DFT results

compound & space group & theory & result \\
\hline
Al3RuCr & I4mm & r²SCAN & net magnetic moment 0.00 μB/formula unit \\
Bi2Pb2Ba & R-3m & r²SCAN & magnetic moment 0.00 μB/formula unit \\